Simulation summary

CaNiGe [P4/nmm], (100) surface, 8.3 Å film by HISS → density of states within about 0.2 eV of the Fermi level 0.451 states/eV per atom